We ran r²SCAN on A15 Nb3Os and found that its unscreened intraband plasma energy is 4.77 eV, its lowest plasmon energy is 10.69 eV, its solar absorptance αs (opaque) is 34 %, its daylight transmittance of a 10 nm film is 11 % and its interband ε2 averaged over 800–2500 nm is 56.